DFT results

Q: What does r2SCAN give for orthorhombic Pt2CuZn8 (Immm)?
A: The unit cell volume is 316.4 Å³ and the number of formula units Z is 2.